Simulation summary

- SnTl2LiBr6 [P2_1/c]: r2SCAN+rVV10 magnitude of m_s(Sn) with SOC 0.21 μ_B
- TaNpBa2O6 [C2/m]: r2SCAN+U magnitude of m_s(Np) with SOC 3.20 μ_B
- Cu2Ac2O5 [C2/m]: r2SCAN+U magnitude of m_s(Cu) with SOC 0.54 μ_B
- Pt14RhNb [P4/mmm]: r2SCAN magnitude of m_s(Rh) with SOC 0.00 μ_B, total spin moment (SOC included) 0.00 μB per formula unit
- HgLi2Rb3F9 [P-3m1]: r2SCAN magnitude of m_s(Hg) with SOC 0.55 μ_B
- MnHgCl4 [R-3m]: r2SCAN+U+rVV10 magnitude of m_s(Mn) with SOC 4.53 μ_B, total spin moment (SOC included) 5.00 μB per formula unit
- NpCd2HgO6 [R3]: r2SCAN magnitude of m_s(Np) with SOC 0.98 μ_B
- Ir3MnY2 [R-3m]: r2SCAN magnitude of m_s(Mn) with SOC 3.40 μ_B, total spin moment (SOC included) 3.13 μB per formula unit
- AcMnTlBr6 [P-31c]: r2SCAN+U+rVV10 magnitude of m_s(Mn) with SOC 4.57 μ_B
- HfZr2Fe9 [R-3m]: r2SCAN magnitude of m_s(Hf) with SOC 0.52 μ_B, magnitude of m_s(Zr) with SOC 0.69 μ_B, total spin moment (SOC included) 17.90 μB per formula unit
- NpBa2KS5 [Immm]: r2SCAN+rVV10 magnitude of m_s(Np) with SOC 2.11 μ_B
- Ba2PuN3 [Cmcm]: r2SCAN magnitude of m_s(Pu) with SOC 2.09 μ_B
- CuYbPbSe3 [Cmcm]: r2SCAN magnitude of m_s(Yb) with SOC 0.45 μ_B
- PaFr2F6 [P-3m1]: r2SCAN magnitude of m_s(Pa) with SOC 0.73 μ_B, total spin moment (SOC included) 0.95 μB per formula unit
- W2MnSe2S4 [Pc]: r2SCAN+rVV10 magnitude of m_s(Mn) with SOC 2.75 μ_B
- Rb2CeAcSe4 [P2/m]: r2SCAN+rVV10 magnitude of m_s(Ce) with SOC 1.01 μ_B
- TlAgCu2F8 [I422]: r2SCAN magnitude of m_s(Cu) with SOC 0.74 μ_B
- PuMnBaSe4 [P2_1/m]: r2SCAN+rVV10 magnitude of m_s(Mn) with SOC 3.89 μ_B, magnitude of m_s(Pu) with SOC 4.64 μ_B
- UHgKCl6 [P-31c]: r2SCAN+rVV10 magnitude of m_s(U) with SOC 1.05 μ_B
- V2NiTe4 [C2/m]: r2SCAN magnitude of m_s(Ni) with SOC 0.99 μ_B, magnitude of m_s(V) with SOC 2.07 μ_B
- ZnPt3Ni2 [P4/mmm]: r2SCAN magnitude of m_s(Ni) with SOC 0.95 μ_B, total spin moment (SOC included) 2.46 μB per formula unit
- SnMnTl2I6 [R3]: r2SCAN+U+rVV10 magnitude of m_s(Mn) with SOC 4.60 μ_B
- VPtCs2S4 [Fddd]: r2SCAN+rVV10 magnitude of m_s(Pt) with SOC 0.28 μ_B
- UNaO2Br2 [Amm2]: r2SCAN+U magnitude of m_s(U) with SOC 0.84 μ_B